DFT results

We ran r2SCAN+U on CNpO<sub>5</sub>Rb (Pmn2<sub>1</sub>, No. 31) and found that its Np magnetic moment is 1.57 μB.
When AmBa<sub>2</sub>K<sub>3</sub>O<sub>6</sub> (C2/m, No. 12) is calculated with DFT (r2SCAN), the Am magnetic moment is 4.08 μB.
When Rb2NaNpF6 (P-1) is calculated with DFT (r2SCAN), the Np magnetic moment is 3.42 μB.
We ran DFT (r2SCAN) on IrPd8 (I4/mmm) and found that its Ir magnetic moment is 1.32 μB.
When Br<sub>3</sub>F<sub>2</sub>Pu<sub>2</sub> (C2/m, No. 12) is calculated with r2SCAN+rVV10, the Pu magnetic moment is 4.78 μB.
We ran DFT (r2SCAN) on FePd5 (Cmmm) and found that its Fe magnetic moment is 3.59 μB.
When Fe<sub>2</sub>Ni<sub>3</sub>Pt<sub>2</sub> (C2/m, No. 12) is calculated with DFT (r2SCAN), the Fe magnetic moment is 3.19 μB and the Pt magnetic moment is 0.39 μB.
We ran r2SCAN+rVV10 on Sr2Eu2Sb2O (I4/mmm) and found that its Eu magnetic moment is 6.64 μB, its Sb magnetic moment is -0.06 μB and its O magnetic moment is -0.08 μB.
When GeScV (P4/nmm, No. 129) is calculated with DFT (r2SCAN), the Sc magnetic moment is 0.24 μB and the V magnetic moment is 0.14 μB.
When Na4Ag3BaF12 (Im-3) is calculated with DFT (r2SCAN), the Ag magnetic moment is 0.56 μB and the F magnetic moment is 0.11 μB.
When RhPd3Pt2 (P4/mmm) is calculated with DFT (r2SCAN), the Rh magnetic moment is 1.22 μB and the Pt magnetic moment is 0.27 μB.
When Ca<sub>2</sub>Ge<sub>3</sub>Ir<sub>4</sub>Ni (P-4m2, No. 115) is calculated with DFT (r2SCAN), the Ni magnetic moment is 0.27 μB.